{"formula": "Al₂Te₂Se", "sg": "Cc", "case": "temperature: 600, bands: hse06, doping: 19", "xc": "Boltzmann transport at a constant relaxation time (r2SCAN's bands fitted to HSE06's, with spin-orbit coupling)", "Seebeck coefficient with 10¹⁹ holes per cm³ at 600 K from the bands alone [μV/K]": 404, "conductivity mass with 10¹⁹ holes per cm³ at 600 K [mₑ]": 1.08, "complexity factor with 10¹⁹ holes per cm³ at 600 K": 1.1, "peak power factor with holes at 600 K for 10 fs [μW/(cm K²)]": 16.7, "peak power factor with holes at 600 K for 10 fs along the best axis [μW/(cm K²)]": 21.2, "ratio of the best axis's peak power factor with holes at 600 K to the worst axis's at that doping": 1.7}